Q: What does HSE give for TiCuGa₂ (Cmcm, #63)?
A: The calculated band gap is 0.0 eV.

Q: What does r²SCAN give for PrPdSn (P6̄2m, #189)?
A: The minimum palladium–tin bond distance d_min is 2.82 Å and the minimum praseodymium–palladium bond distance d_min is 3.11 Å.

Task: estimate the HSE result for silicon replacing hafnium (Si_Hf) in o-HfO₂ (Pca2₁, #29).
Answer: charge-state transition level (1+/0) referenced to the VBM 0.97 eV, charge-state transition level (1+/0) under the CBM 5.11 eV, charge-state transition level (0/1-) referenced to the VBM 4.96 eV, charge-state transition level (0/1-) under the CBM 1.12 eV, charge-state transition level (1-/2-) referenced to the VBM 5.06 eV and charge-state transition level (1-/2-) under the CBM 1.02 eV

Q: What does r²SCAN give for high-pressure clinoenstatite (MgSiO₃) (C2/c, #15) (under biaxial strain of +2% in the (100) plane)?
A: The unit cell dimension a is 9.394 Å, the unit-cell parameter b is 8.975 Å, the cell length c is 5.087 Å, the ρ is 3.206 g/cm³, the mean nearest-neighbor separation is 1.702 Å and the shortest Mg–neighbor distance in the first coordination shell is 1.994 Å.
When unstrained MgSiO3 (enstatite, Pbca) is measured, the density is 3.2 g/cm³ (approximate value).

Task: estimate the r²SCAN shifted to the HSE06 gap result for MnSe (P6₃mc, #186).
Answer: direct optical absorption onset E_onset at 1 μm⁻¹ 3.43 eV, calculated absorption onset relative to the band gap 0.15 eV, direct optical absorption onset E_onset at 10 μm⁻¹ 3.72 eV, direct absorption coefficient at 589 nm 0.00 per μm and photovoltaic efficiency limit of a 0.5 μm film from direct optical transitions 1.6 %

Q: What does MACE-MPA-0+D3(BJ) (machine-learned potential) give for BeHg₂TeSe₂ (Cmc2₁, #36)?
A: The vt (polycrystal) is 1.569 km/s and the Debye temperature ΘD from the average sound velocity is 177.0 K.

Q: What does r²SCAN give for YCoSi₂ (Cmcm, #63)?
A: The rms group velocity of electrons at the Fermi energy is 5.49 10⁵ m/s, the plasma frequency ωp along a is 4.94 eV, the plasma frequency for light polarized along b is 2.76 eV and the ωp (E ∥ c) is 5.73 eV.

Q: What does r²SCAN give for BiRuO4 (P21/c)?
A: The dE_g/dP is -14.1 meV/GPa, the calculated volumetric deformation potential of the energy gap is 1.98 eV, the calculated V(∂Eg^dir/∂V) is 1.41 eV, the d ln μ/d ln V of the magnetic moment μ is 0.65 and the bulk modulus (K) is 140 GPa.

Q: What does r²SCAN give for ScMo₃ (Immm, #71)?
A: The CIELAB lightness L* is 83, the CIE 1976 a* coordinate is -1, the b* is 4 and the chroma C* is 5.

Task: estimate the r²SCAN result for LiLa₂HO₃ (Immm, #71).
Answer: shear modulus 79.6 GPa, Young's modulus 199 GPa, ν 0.25, ρ 6.38 g/cm³, bulk modulus (K) 132 GPa and universal anisotropy 0.17
In the lab, it shows a density of 6.4 g/cm³ (orthorhombic, approximate value).

Task: estimate the r²SCAN result for Ba₂TaVS₆ (C2/m, #12).
Answer: magnitude of the V spin magnetic moment with spin-orbit coupling 1.52 μ_B

Task: estimate the GGA-PBEsol result for Mn₃B₄ (Immm, #71).
Answer: a-axis resistivity at 300 K 28 micro-ohm cm, resistivity ρb at T = 300 K 34 micro-ohm cm and electrical resistivity along the c axis at 300 K 41 micro-ohm cm
As measured, Mn3B4 (Immm) has a resistivity of 62 μΩ cm (293 K).

Q: What does r²SCAN and HSE06 give for CuVO₃F (P1̄, #2)?
A: The strongest infrared line wavenumber is 485 cm-1, the infrared intensity IIR of the strongest IR-active phonon is 1282 km/mol, the total integrated IR intensity is 7779 km/mol and the highest polar longitudinal optical phonon frequency is 1047 cm-1.

Task: estimate the PET-OMat-S (machine-learned potential) result for SrRuO₃ (Imma, #74) (under biaxial strain of -1% in the (010) plane).
Answer: total energy per atom referenced to zero strain 2.988 meV atom⁻¹ and direction-averaged in-plane stress σip (positive for tension) -3.739 GPa

Task: estimate the HSE result for H vacancy in LaHPo (P-6m2).
Answer: charge-state transition level (1+/0) referenced to the VBM 1.61 eV and charge-state transition level (1+/0) under the CBM 0.62 eV

Task: estimate the r²SCAN result for MgTa₂B₆ (P6/mmm, #191).
Answer: bulk modulus B 265 GPa

Task: estimate the r²SCAN+U result for NaFe₃(SO₄)₂(OH)₆ (C2, #5).
Answer: n(Fe 3d) per atom summed over filled states 5.6, centre of gravity of the occupied Fe 3d states with respect to the top of the valence band -5.85 eV, n(H 1s) per atom summed over filled states 0.3, centre of gravity of the occupied H 1s states with respect to the top of the valence band -6.06 eV, n(S 3p) per atom summed over filled states 1.2 and centre of gravity of the occupied S 3p states with respect to the top of the valence band -6.75 eV

Task: estimate the r²SCAN result for CaTi₄O₉ (P4/n, #85).
Answer: largest principal value of the r2SCAN BTE lattice thermal conductivity tensor at 300 K 6.11 W/(m·K)

Task: estimate the GGA-PBEsol result for Zr₅VRu₄(110) surface (P4/mmm, #123) (4.6-Å-thick slab) (remark: not the ground state; doubtful).
Answer: surface formation energy 2.0 J/m²

Q: What does r²SCAN with spin–orbit coupling give for CaAl₂Ge₂ (P3̄m1, #164) (remark: The undoped crystal's own electrons and holes change the coefficient by 10 μV/K or more up to 10²⁰ per cm³ at 300 K, up to 10²⁰ at 600 K and up to 10²⁰ at 900 K, and the second set's often at heavier doping and lower temperature too. Those values, of which some even have their sign reversed, hang on the overlap, and on giving electrons and holes the same relaxation time. r2SCAN can close a real gap. HSE06 gives these bands no gap)?
A: The undoped electrical conductivity over relaxation time at 300 K is 17 ×10¹⁸ per Ω m s, the undoped electrical conductivity over relaxation time at 600 K is 22 ×10¹⁸ per Ω m s and the undoped electrical conductivity over relaxation time at 900 K is 29 ×10¹⁸ per Ω m s.

Task: estimate the HSE result for K₃NaCr₂Br₉ (P3̄m1, #164).
Answer: calculated band gap 0.4 eV

Task: estimate the strained cells' stresses (r²SCAN) result for KInSb3P (Pnma) (temperature: 300, bands: hse06, carriers: electrons, doping: 19).
Answer: longitudinal modulus used as AMSET input 48 GPa

Task: estimate the r²SCAN+rVV10 with HSE06 band edges result for a rhombohedral Sb₂Te₃(0001)/anosovite-type Ta₃N₅(001) stack.
Answer: valence band step from Ta₃N₅ to Sb₂Te₃ 0.284 eV and conduction band step from Ta₃N₅ to Sb₂Te₃ -1.74 eV

Task: estimate the OFR2 result for Sn₃TeSeI₂ (Cm, #8).
Answer: ΔEf -0.5 eV/atom

Task: estimate the r²SCAN result for Sr3Al2Ge2 (Immm).
Answer: % change in a per 1% change in cell volume 0.27, percent change in lattice parameter b per 1% change in volume 0.41 and percentage lattice strain Δc/c at 1% volume dilatation 0.32

Task: estimate the r²SCAN+U+rVV10 result for CuMn₂O₆ (P3̄1m, #162).
Answer: interband ε2 at 0.5 eV 5.9, interband ε2 at 0.75 eV 12, interband ε2 at 1 eV 9.8, interband ε2 at 1.25 eV 8.4, interband ε2 at 1.5 eV 2.6 and interband ε2 at 2 eV 5.0

Task: estimate the rVV10 result for a 2D sheet of ScTeI (Pmmn, #59) (1L).
Answer: energy of cleavage 0.3 J/m²

Task: estimate the the Boltzmann equation for a metal (on r²SCAN's electron-phonon coupling, with PBEsol's spin-orbit correction) result for Sc₃MgAu₄ (Im3̄m, #229) (spin-orbit: if heavy).
Answer: phonon-limited electrical resistivity at 300 K (r2SCAN, including any spin-orbit correction) 51.72 micro-ohm cm, lowest principal value of ρe-ph at 300 K from r2SCAN with any correction for spin-orbit interaction 51.72 micro-ohm cm, resistivity along the most resistive direction divided by that along the least resistive (r²SCAN, any spin-orbit correction included) 1.00, electron mean free path λ at 300 K (r2SCAN, with any SOC correction) 2.1 nm, electron mean free time in the Drude model at 300 K 3.0 fs and electrical resistivity of a square nanowire 8 nm wide at 300 K (r2SCAN, with any SOC correction) 58.4 micro-ohm cm

Q: What does r²SCAN give for La₂MgGa₆ (P3̄m1, #164)?
A: The interband ε2 at 3 eV is 18 and the interband ε2 at 5 eV is 6.4.

Task: estimate the DD-RSH-CAM result for zirconium replacing scandium (Zr_Sc) in CaSc₂TiO₆ (R3, #146) (Wyckoff position 3a (0, 0, 0.22)) (remark: further charges may be stable).
Answer: charge-state transition level (1+/0) referenced to the VBM 4.49 eV

Task: estimate the r²SCAN result for Sr₅Si₂Sb (I4/mcm, #140).
Answer: number of electrons per f.u. not assigned to any atom 0.34

Q: What does r²SCAN give for Rh₄Zn₂SnSi (P4/mmm, #123)?
A: The reflectivity for light of wavelength 450 nm is 49 %, the reflectivity for light of wavelength 550 nm is 48 %, the reflectivity for light of wavelength 633 nm is 50 % and the reflectivity for light of wavelength 650 nm is 50 %.